Computed values

double perovskite Ba$_2$SmSbO$_6$ was studied in HSE06 (remark: 4f moments left out), where its total magnetic moment per formula unit equals 0.00 μB.
LaYbS3 (Pnma) was studied in r²SCAN, where its net moment equals 0.00 μB/formula unit.
neptunium(III) fluoride (P6$_3$/m) was studied in r²SCAN+SOC (remark: another spin order may be lower), where its total magnetization per formula unit equals 3.88 μB.
Within r²SCAN, PdPt$_2$H$_2$ (P$\bar{3}$m1) is found to have a total magnetic moment of 0.00 μB per formula unit.
Ho$_3$Pt$_2$Si$_3$ (Cmcm) was studied in PBE (remark: 4f moments left out), where its total magnetic moment equals 0.00 μB/formula unit.
Within r²SCAN, ZnInCrS$_4$ (Imma) is found to have a magnetic moment of 0.00 μB per formula unit.
dimanganese arsenide (P$\bar{4}$3m) was studied in r²SCAN, where its net magnetic moment equals 0.9 μB per formula unit.
SrCdAlF$_7$ (P4mm) was studied in r²SCAN, where its net moment equals 0.00 μB/formula unit.
Hf$_2$Zr$_2$CrFeAl$_6$ (P$\bar{3}$m1) was studied in r²SCAN, where its net magnetic moment equals 1.06 μB per formula unit.
Within r²SCAN, Mo$_5$GaC$_2$ (Immm) is found to have a net moment of 0.00 μB/formula unit.
CrReOF5·4H2O (P21) was studied in r²SCAN+U+rVV10 (remark: the magnetic order is undecided), where its net moment equals 4.0 μB/formula unit.
Within r²SCAN, KTlMnO$_4$ (P$\bar{3}$m1) is found to have a magnetic moment of 1.00 μB per formula unit.